Computed values

Formula  Symmetry  System  Theory  Remark  Result
W2BaTeO9  #4  electrons in the conduction band  r2SCAN + SOC  -  maximum power factor per unit relaxation time (PF/τ) at 300 K 14 ×10¹⁰ W/(m K² s); maximum power factor per unit relaxation time (PF/τ) at 600 K 18 ×10¹⁰ W/(m K² s); maximum power factor per unit relaxation time (PF/τ) at 900 K 16 ×10¹⁰ W/(m K² s)
yttrium oxyorthosilicate  #62  hole transport  r2SCAN + SOC  -  maximum power factor per unit relaxation time (PF/τ) at 300 K 22 ×10¹⁰ W/(m K² s); maximum power factor per unit relaxation time (PF/τ) at 600 K 32 ×10¹⁰ W/(m K² s); maximum power factor per unit relaxation time (PF/τ) at 900 K 36 ×10¹⁰ W/(m K² s)
Al2Te5  #12  hole transport  HSE06 + SOC  -  maximum power factor per unit relaxation time (PF/τ) at 300 K 14 ×10¹⁰ W/(m K² s); maximum power factor per unit relaxation time (PF/τ) at 600 K 30 ×10¹⁰ W/(m K² s); maximum power factor per unit relaxation time (PF/τ) at 900 K 40 ×10¹⁰ W/(m K² s)
SnZnCu2Se3S  #1  hole transport  r2SCAN + SOC  The undoped crystal's own electrons and holes change the coefficient by 10 μV/K or more up to 10¹⁸ per cm³ at 300 K, up to 10¹⁹ at 600 K and up to 10²⁰ at 900 K, and the second set's often at heavier doping and lower temperature too. Those values, of which some even have their sign reversed, hang on the gap, and on giving electrons and holes the same relaxation time. r2SCAN usually makes a gap too narrow. HSE06 gives these bands a gap of 0.86 eV  maximum power factor per unit relaxation time (PF/τ) at 300 K 15 ×10¹⁰ W/(m K² s); maximum power factor per unit relaxation time (PF/τ) at 600 K 43 ×10¹⁰ W/(m K² s); maximum power factor per unit relaxation time (PF/τ) at 900 K 69 ×10¹⁰ W/(m K² s)
behoite (beryllium dihydroxide)  -  electrons in the conduction band  HSE06 + SOC  -  maximum power factor per unit relaxation time (PF/τ) at 300 K 3.0 ×10¹⁰ W/(m K² s); maximum power factor per unit relaxation time (PF/τ) at 600 K 8.5 ×10¹⁰ W/(m K² s); maximum power factor per unit relaxation time (PF/τ) at 900 K 15 ×10¹⁰ W/(m K² s)
AlSiP3  #62  hole transport  HSE06 + SOC  -  maximum power factor per unit relaxation time (PF/τ) at 300 K 11 ×10¹⁰ W/(m K² s); maximum power factor per unit relaxation time (PF/τ) at 600 K 23 ×10¹⁰ W/(m K² s); maximum power factor per unit relaxation time (PF/τ) at 900 K 33 ×10¹⁰ W/(m K² s)
ScTiTaO6  P42nm  holes  HSE06 + SOC  -  maximum power factor per unit relaxation time (PF/τ) at 300 K 6.0 ×10¹⁰ W/(m K² s); maximum power factor per unit relaxation time (PF/τ) at 600 K 15 ×10¹⁰ W/(m K² s); maximum power factor per unit relaxation time (PF/τ) at 900 K 26 ×10¹⁰ W/(m K² s)
hexagonal diamond elemental silicon  #194  electrons in the conduction band  r2SCAN + SOC  The undoped crystal's own electrons and holes change the coefficient by 10 μV/K or more up to 10¹⁸ per cm³ at 600 K and up to 10¹⁹ at 900 K, and the second set's often at heavier doping and lower temperature too. Those values hang on the gap, and on giving electrons and holes the same relaxation time. r2SCAN usually makes a gap too narrow. HSE06 gives these bands a gap of 0.95 eV  peak relaxation-time-normalized power factor at 300 K with S at least 100 μV K⁻¹ in absolute value 17 ×10¹⁰ W/(m K² s); peak relaxation-time-normalized power factor at 600 K with S at least 100 μV K⁻¹ in absolute value 84 ×10¹⁰ W/(m K² s)
MoNa3O3N  #31  hole transport  r2SCAN + SOC  The holes are so heavy that they may hop rather than move in bands, which the calculation assumes  maximum power factor per unit relaxation time (PF/τ) at 300 K 14 ×10¹⁰ W/(m K² s); maximum power factor per unit relaxation time (PF/τ) at 600 K 16 ×10¹⁰ W/(m K² s); maximum power factor per unit relaxation time (PF/τ) at 900 K 15 ×10¹⁰ W/(m K² s)
AlRuFeV  #216  hole transport  r2SCAN + SOC  The undoped crystal's own electrons and holes change the coefficient by 10 μV/K or more up to 10²⁰ per cm³ at 300 K, up to 10²¹ at 600 K and up to 10²¹ at 900 K, and the second set's often at heavier doping and lower temperature too. Those values, of which some even have their sign reversed, hang on the overlap, and on giving electrons and holes the same relaxation time. HSE06 gives these bands a gap of 0.71 eV  maximum power factor per unit relaxation time (PF/τ) at 300 K 5.4 ×10¹⁰ W/(m K² s); maximum power factor per unit relaxation time (PF/τ) at 600 K 17 ×10¹⁰ W/(m K² s); maximum power factor per unit relaxation time (PF/τ) at 900 K 28 ×10¹⁰ W/(m K² s)
Cu4SrAs2  #166  electrons in the conduction band  r2SCAN + SOC  The undoped crystal's own electrons and holes change the coefficient by 10 μV/K or more up to 10²¹ per cm³ at 300 K, up to 10²¹ at 600 K and up to 10²¹ at 900 K, and the second set's often at heavier doping and lower temperature too. Those values hang on the overlap, and on giving electrons and holes the same relaxation time. r2SCAN can close a real gap. HSE06 gives these bands no gap  maximum power factor per unit relaxation time (PF/τ) at 300 K 3.0 ×10¹⁰ W/(m K² s); maximum power factor per unit relaxation time (PF/τ) at 600 K 6.4 ×10¹⁰ W/(m K² s); maximum power factor per unit relaxation time (PF/τ) at 900 K 7.8 ×10¹⁰ W/(m K² s)
barium cadmium tantalate  #164  hole transport  r2SCAN + SOC  -  maximum power factor per unit relaxation time (PF/τ) at 300 K 48 ×10¹⁰ W/(m K² s); maximum power factor per unit relaxation time (PF/τ) at 600 K 76 ×10¹⁰ W/(m K² s); maximum power factor per unit relaxation time (PF/τ) at 900 K 78 ×10¹⁰ W/(m K² s)
HfPdBa2O6  #225  electrons in the conduction band  HSE06 + SOC  -  maximum power factor per unit relaxation time (PF/τ) at 300 K 53 ×10¹⁰ W/(m K² s); maximum power factor per unit relaxation time (PF/τ) at 600 K 100 ×10¹⁰ W/(m K² s); maximum power factor per unit relaxation time (PF/τ) at 900 K 140 ×10¹⁰ W/(m K² s)
ZnSiAsP  #9  hole transport  HSE06 + SOC  -  peak relaxation-time-normalized power factor at 300 K with S at least 100 μV K⁻¹ in absolute value 8.8 ×10¹⁰ W/(m K² s); peak relaxation-time-normalized power factor at 600 K with S at least 100 μV K⁻¹ in absolute value 40 ×10¹⁰ W/(m K² s)
aluminium trichloride  #12  hole transport  HSE06 + SOC  -  maximum power factor per unit relaxation time (PF/τ) at 300 K 16 ×10¹⁰ W/(m K² s); maximum power factor per unit relaxation time (PF/τ) at 600 K 28 ×10¹⁰ W/(m K² s); maximum power factor per unit relaxation time (PF/τ) at 900 K 32 ×10¹⁰ W/(m K² s)
lithium hexafluorobismuthate  #148  electrons in the conduction band  HSE06 + SOC  -  maximum power factor per unit relaxation time (PF/τ) at 300 K 4.4 ×10¹⁰ W/(m K² s); maximum power factor per unit relaxation time (PF/τ) at 600 K 11 ×10¹⁰ W/(m K² s); maximum power factor per unit relaxation time (PF/τ) at 900 K 18 ×10¹⁰ W/(m K² s)
BaCsPS4  #62  hole transport  r2SCAN + SOC  -  maximum power factor per unit relaxation time (PF/τ) at 300 K 12 ×10¹⁰ W/(m K² s); maximum power factor per unit relaxation time (PF/τ) at 600 K 18 ×10¹⁰ W/(m K² s); maximum power factor per unit relaxation time (PF/τ) at 900 K 22 ×10¹⁰ W/(m K² s)
Ca6Ge2NF  #225  hole transport  r2SCAN + SOC  The undoped crystal's own electrons and holes change the coefficient by 10 μV/K or more up to 10¹⁸ per cm³ at 600 K and up to 10¹⁹ at 900 K, and the second set's often at heavier doping and lower temperature too. Those values hang on the gap, and on giving electrons and holes the same relaxation time. r2SCAN usually makes a gap too narrow. HSE06 gives these bands a gap of 0.66 eV  peak relaxation-time-normalized power factor at 300 K with S at least 100 μV K⁻¹ in absolute value 5.8 ×10¹⁰ W/(m K² s); peak relaxation-time-normalized power factor at 600 K with S at least 100 μV K⁻¹ in absolute value 22 ×10¹⁰ W/(m K² s)
monoclinic cobalt diarsenide  -  hole transport  HSE06 + SOC  -  peak relaxation-time-normalized power factor at 300 K with S at least 100 μV K⁻¹ in absolute value 9.3 ×10¹⁰ W/(m K² s); peak relaxation-time-normalized power factor at 600 K with S at least 100 μV K⁻¹ in absolute value 36 ×10¹⁰ W/(m K² s)
SrAl2O4  C2  holes  HSE06 + SOC  The holes are so heavy that they may hop rather than move in bands, which the calculation assumes  maximum power factor per unit relaxation time (PF/τ) at 300 K 10 ×10¹⁰ W/(m K² s); maximum power factor per unit relaxation time (PF/τ) at 600 K 11 ×10¹⁰ W/(m K² s); maximum power factor per unit relaxation time (PF/τ) at 900 K 11 ×10¹⁰ W/(m K² s)
minium (trilead tetraoxide)  -  electrons in the conduction band  r2SCAN + SOC  -  maximum power factor per unit relaxation time (PF/τ) at 300 K 2.5 ×10¹⁰ W/(m K² s); maximum power factor per unit relaxation time (PF/τ) at 600 K 6.7 ×10¹⁰ W/(m K² s); maximum power factor per unit relaxation time (PF/τ) at 900 K 12 ×10¹⁰ W/(m K² s)
fcc scandium(III) hydride  -  hole transport  r2SCAN + SOC  The undoped crystal's own electrons and holes change the coefficient by 10 μV/K or more up to 10²¹ per cm³ at 300 K, up to 10²¹ at 600 K and up to 10²¹ at 900 K, and the second set's often at heavier doping and lower temperature too. Those values, of which some even have their sign reversed, hang on the overlap, and on giving electrons and holes the same relaxation time. r2SCAN can close a real gap. HSE06 gives these bands no gap  maximum power factor per unit relaxation time (PF/τ) at 600 K 0.14 ×10¹⁰ W/(m K² s); maximum power factor per unit relaxation time (PF/τ) at 900 K 0.82 ×10¹⁰ W/(m K² s)
BaMgS2O8  #148  electrons in the conduction band  r2SCAN + SOC  -  peak relaxation-time-normalized power factor at 300 K with S at least 100 μV K⁻¹ in absolute value 2.9 ×10¹⁰ W/(m K² s); peak relaxation-time-normalized power factor at 600 K with S at least 100 μV K⁻¹ in absolute value 10 ×10¹⁰ W/(m K² s)
HfPN3  #15  electrons in the conduction band  HSE06 + SOC  -  maximum power factor per unit relaxation time (PF/τ) at 300 K 17 ×10¹⁰ W/(m K² s); maximum power factor per unit relaxation time (PF/τ) at 600 K 30 ×10¹⁰ W/(m K² s); maximum power factor per unit relaxation time (PF/τ) at 900 K 39 ×10¹⁰ W/(m K² s)